1. La<sub>2</sub>Ni<sub>9</sub>Zn in No. 65: r2SCAN meta-GGA volume of the conventional unit cell (Z = 2) 341.5 Å³
2. CaSrTi<sub>2</sub>O<sub>6</sub> in No. 123: DFT (PBEsol) volume of the conventional unit cell 115.7 Å³, number of atoms in the cell 10, volume per atom 11.57 Å³
3. C<sub>10</sub>Br<sub>8</sub>N<sub>2</sub> in No. 14: HSE06+D3(BJ) volume of the conventional unit cell 822.7 Å³, number of formula units Z 2
4. Cr5RuRh6 in Immm: r2SCAN meta-GGA volume of the conventional unit cell (24 atoms) 325.7 Å³